HSEsol gives monoclinic In₁₆Cd₇MgBr₃₂ (C2/m) a net moment of 0.00 μB/formula unit.

r2SCANh predicts that monoclinic Mg₃SeS₂ (C2/c) has a magnetic moment of 0.00 μB/formula unit.

DFT (r2SCAN) gives tetragonal Sn₂ZnIrLa (P4/nmm) a magnetic moment of 0.00 μB per formula unit.

r2SCAN+rVV10 gives tetragonal Cs₄OI₂ (I4/mmm) a net moment m per formula unit of 0.00 μ_B.

r2SCAN+rVV10 predicts that hexagonal InCu₅Se₄ (P6₃/mmc) has a total spin moment of 0.00 μB/formula unit.

DFT (r2SCAN) predicts that hexagonal ZrHf₉ (P6̄m2) has a magnetic moment per formula unit of 0.00 μB.

DFT (r2SCAN) predicts that M-neodymium niobate (remark: 4f moments left out) has a magnetic moment of 0.00 μB per formula unit.

r2SCAN+rVV10 predicts that rhombohedral PtHg₂F₆ (R3̄) has a total magnetic moment per formula unit of 0.00 μB.